First-principles data

ScAsS4 (No. 2) by MACE-MPA-0+D3(BJ) (machine-learned potential) → unit cell volume (12 atoms) 262.0 Å³, volume per atom 21.83 Å³
BiLa6Se5 (No. 12) by r²SCAN → unit cell volume (Z = 2) 716.6 Å³
MgKSb (No. 129) by PBEsol+D3(BJ) → unit cell volume (Z = 2) 176.6 Å³
InOs3Sc4 (No. 123) by r²SCAN → unit cell volume 141.1 Å³, number of atoms in the cell 8
Na2NiPdF6 (I4/m) by GGA-PBE → unit cell volume (20 atoms) 265.4 Å³, volume per atom 13.27 Å³
GaCo2Ge (No. 225) by HSE → unit cell volume (16 atoms) 190.2 Å³
Pd2CaBaP2 (No. 164) by r²SCAN → unit cell volume 132.3 Å³, number of formula units Z 1
Ni2PdCuSn4 (P-3m1) by r²SCAN → unit cell volume (Z = 1) 144.9 Å³
CuCoF6 (C2) by r2SCAN+U → unit cell volume (Z = 2) 171.4 Å³
SrMg2Cu4 (I4/mcm) by r²SCAN → unit cell volume (Z = 4) 516.3 Å³
NaAlSiS4 (I-4) by r²SCAN → unit cell volume (14 atoms) 329.8 Å³
Cd2YAsO6 (No. 146) by GGA-PBEsol → unit cell volume (hexagonal axes) 361.2 Å³, number of formula units Z 3, volume per atom 12.04 Å³
Nb5C2N3 (P-6m2) by WC → unit cell volume (Z = 1) 110.1 Å³
InGaNAs (P3m1) by DFT-LDA → unit cell volume (Z = 1) 72.32 Å³, volume per atom 18.08 Å³
A15 Cr3Si by LAK → unit cell volume 92.26 Å³, number of atoms in the cell 8
ZrIr2SiGe (I4mm) by SOGGA11 → unit cell volume (Z = 6) 493.1 Å³
hexagonal ZnSe by GGA-PBEsol → unit cell volume 89.55 Å³, number of atoms in the cell 4, volume per atom 22.39 Å³
TaZr3C (No. 221) by GGA-PBEsol → unit cell volume (Z = 1) 91.68 Å³
LaYMn6Si5 (I4mm) by r²SCAN → unit cell volume 451.6 Å³, number of atoms in the cell 26
α-SnS (Pnma) by DFT-LDA (remark: doubtful: it relaxed to a cell whose proportions differ from the given one's by over 8%) → unit cell volume 183.5 Å³, number of formula units Z 4
PtTiGe2 (No. 26) by GGA-PBE → unit cell volume (8 atoms) 136.0 Å³
In3As2N (No. 36) by r2SCAN+rVV10+SOC → unit cell volume (Z = 4) 551.2 Å³
Zn3CoTe4 (No. 111) by HSE → unit cell volume (8 atoms) 230.6 Å³
PdZrTiMg (No. 35) by HSE → unit cell volume 151.0 Å³, number of formula units Z 2
Li3Hg2In3Se8 (P-4) by vdW-DF2 → unit cell volume (Z = 1) 474.0 Å³
Nb2Fe (I4/mmm) by PET-OMat-S (machine-learned potential) → unit cell volume (6 atoms) 95.62 Å³, volume per atom 15.94 Å³
La2AgZn (Fm-3m) by r²SCAN → unit cell volume 436.5 Å³, number of formula units Z 4, volume per atom 27.28 Å³
Mg2ZnTe3O12 (P-31m) by r²SCAN → unit cell volume 412.2 Å³, number of formula units Z 2
GaIn5As6 (No. 8) by MACE-MPA-0 (machine-learned potential) → unit cell volume 690.3 Å³, number of formula units Z 2
SnPb3Se4 (No. 12) by GAM → unit cell volume (Z = 2) 512.3 Å³
LiO2Cl (No. 15) by GGA-PBEsol → unit cell volume (16 atoms) 191.5 Å³
YW2CoO8 (P2) by PBE+U → unit cell volume (Z = 2) 300.2 Å³